KLiSO4 in P63
functional: r²SCAN
remark: signs depend on the cell's orientation
piezoelectric stress constant (e14): -0.02 C/m²
piezoelectric stress constant (e15): 0.10 C/m²
piezoelectric stress constant (e31): 0.12 C/m²
piezoelectric stress constant (e33): -0.21 C/m²

WMoSeS3 in P-6m2
functional: r2SCAN+rVV10 and r2SCAN
remark: signs depend on the cell's orientation
piezoelectric stress constant (e22): 0.09 C/m²

MgZnSnF6 in P312
functional: r²SCAN
remark: signs depend on the cell's orientation
piezoelectric stress constant (e14): -0.17 C/m²
piezoelectric stress constant (e22): -0.38 C/m²

AgBC4N4 in P-43m
functional: r²SCAN
remark: signs depend on the cell's orientation
piezoelectric stress constant (e14): 0.04 C/m²

La3AlTe6 (lanthanum aluminum telluride) in Cmc21
functional: r2SCAN+rVV10 and r2SCAN
remark: signs depend on the cell's orientation
piezoelectric stress constant (e15): 0.02 C/m²
piezoelectric stress constant (e24): -0.03 C/m²
piezoelectric stress constant (e31): -0.05 C/m²
piezoelectric stress constant (e32): -0.09 C/m²
piezoelectric stress constant (e33): -0.01 C/m²

Cu2SiSe3 in Cmc21
functional: r²SCAN
remark: signs depend on the cell's orientation
piezoelectric stress constant (e15): 0.02 C/m²
piezoelectric stress constant (e24): 0.07 C/m²
piezoelectric stress constant (e31): 0.02 C/m²
piezoelectric stress constant (e32): -0.09 C/m²
piezoelectric stress constant (e33): -0.21 C/m²

chalcopyrite CuAlTe2
functional: r2SCAN+rVV10 and r2SCAN
remark: signs depend on the cell's orientation
piezoelectric stress constant (e14): -0.03 C/m²
piezoelectric stress constant (e36): -0.02 C/m²

MgCdSe2 (magnesium cadmium selenide) in Cm
functional: r2SCAN+rVV10 and r2SCAN
remark: signs depend on the cell's orientation
piezoelectric stress constant (e31): -0.23 C/m²
piezoelectric stress constant (e32): 0.10 C/m²
piezoelectric stress constant (e33): 0.14 C/m²
piezoelectric stress constant (e35): -0.02 C/m²

YBiMg2O6 in R3
functional: r²SCAN
remark: signs depend on the cell's orientation
piezoelectric stress constant (e11): -0.32 C/m²
piezoelectric stress constant (e14): 0.00 C/m²
piezoelectric stress constant (e15): -0.01 C/m²
piezoelectric stress constant (e22): 0.13 C/m²
piezoelectric stress constant (e31): -0.60 C/m²
piezoelectric stress constant (e33): -1.26 C/m²

Cu2InGaS4 (copper indium gallium sulfide) in I-42m
functional: r²SCAN
remark: signs depend on the cell's orientation
piezoelectric stress constant (e14): -0.24 C/m²
piezoelectric stress constant (e36): -0.11 C/m²

MgHgS2 (magnesium mercury sulfide) in P3m1
functional: r²SCAN
remark: signs depend on the cell's orientation
piezoelectric stress constant (e15): 0.27 C/m²
piezoelectric stress constant (e22): -0.13 C/m²
piezoelectric stress constant (e31): 0.28 C/m²
piezoelectric stress constant (e33): -0.51 C/m²

MgZnSe2 (magnesium zinc selenide) in R3m
functional: r2SCAN+rVV10 and r2SCAN
remark: signs depend on the cell's orientation
piezoelectric stress constant (e15): -0.11 C/m²
piezoelectric stress constant (e22): -0.10 C/m²
piezoelectric stress constant (e31): -0.08 C/m²
piezoelectric stress constant (e33): 0.16 C/m²

CdZnTe2 (cadmium zinc telluride) in Cm
functional: r2SCAN+rVV10 and r2SCAN
remark: signs depend on the cell's orientation
piezoelectric stress constant (e11): 0.05 C/m²
piezoelectric stress constant (e12): -0.01 C/m²
piezoelectric stress constant (e13): -0.02 C/m²
piezoelectric stress constant (e15): 0.02 C/m²
piezoelectric stress constant (e24): -0.03 C/m²
piezoelectric stress constant (e26): -0.01 C/m²

SrZnF4 (strontium zinc fluoride) in Cmc21
functional: r²SCAN
remark: signs depend on the cell's orientation
piezoelectric stress constant (e15): 0.08 C/m²
piezoelectric stress constant (e24): 0.81 C/m²
piezoelectric stress constant (e31): 0.13 C/m²
piezoelectric stress constant (e32): -0.02 C/m²
piezoelectric stress constant (e33): -0.39 C/m²

LiTiP2O7 in P21
functional: r2SCAN+U and HSE06
remark: signs depend on the cell's orientation
piezoelectric stress constant (e34): 0.19 C/m²
piezoelectric stress constant (e36): -0.04 C/m²

Mg2CdTe3 in Cc
functional: r2SCAN+rVV10 and r2SCAN
remark: signs depend on the cell's orientation
piezoelectric stress constant (e31): 0.08 C/m²
piezoelectric stress constant (e32): 0.07 C/m²
piezoelectric stress constant (e33): -0.15 C/m²
piezoelectric stress constant (e35): 0.00 C/m²

W3MoTe8 in P-6m2
functional: r2SCAN+rVV10 and r2SCAN
remark: signs depend on the cell's orientation
piezoelectric stress constant (e22): -0.05 C/m²

MgBe2Te3 (magnesium beryllium telluride) in Cc
functional: r2SCAN+rVV10 and r2SCAN
remark: signs depend on the cell's orientation
piezoelectric stress constant (e31): -0.04 C/m²
piezoelectric stress constant (e32): -0.04 C/m²
piezoelectric stress constant (e33): 0.01 C/m²
piezoelectric stress constant (e35): -0.02 C/m²

HgGa4As4Se in R3m
functional: r2SCAN+rVV10 and r2SCAN
remark: signs depend on the cell's orientation
piezoelectric stress constant (e15): 0.19 C/m²
piezoelectric stress constant (e22): 0.10 C/m²
piezoelectric stress constant (e31): 0.09 C/m²
piezoelectric stress constant (e33): 0.01 C/m²

LaAlTe2 in Pm
functional: r2SCAN+rVV10 and r2SCAN
remark: signs depend on the cell's orientation
piezoelectric stress constant (e11): 0.60 C/m²
piezoelectric stress constant (e12): -0.28 C/m²
piezoelectric stress constant (e13): 0.02 C/m²
piezoelectric stress constant (e15): 0.00 C/m²
piezoelectric stress constant (e24): -0.49 C/m²
piezoelectric stress constant (e26): -0.18 C/m²

K3Co2F7 in C2
functional: r2SCAN+U and HSE06
remark: signs depend on the cell's orientation
piezoelectric stress constant (e14): 0.00 C/m²
piezoelectric stress constant (e16): 0.00 C/m²
piezoelectric stress constant (e21): -0.01 C/m²
piezoelectric stress constant (e22): 0.03 C/m²
piezoelectric stress constant (e23): 0.00 C/m²
piezoelectric stress constant (e25): -0.01 C/m²

Hf-Ni-Al-Bi compound Hf2Ni2AlBi in I-42d
functional: r²SCAN
remark: signs depend on the cell's orientation
piezoelectric stress constant (e14): -0.07 C/m²
piezoelectric stress constant (e36): -0.01 C/m²

Gd5Mo2O12 (gadolinium molybdenum oxide) in P1
functional: r2SCAN+U and HSE06
remark: signs depend on the cell's orientation
piezoelectric stress constant (e11): -0.25 C/m²
piezoelectric stress constant (e12): -0.25 C/m²
piezoelectric stress constant (e13): 0.12 C/m²
piezoelectric stress constant (e14): -0.16 C/m²
piezoelectric stress constant (e15): 0.04 C/m²
piezoelectric stress constant (e16): -0.05 C/m²

La4Cu4O4SeS3 in P4mm
functional: r²SCAN
remark: signs depend on the cell's orientation
piezoelectric stress constant (e15): 0.15 C/m²
piezoelectric stress constant (e31): 0.08 C/m²
piezoelectric stress constant (e33): 0.06 C/m²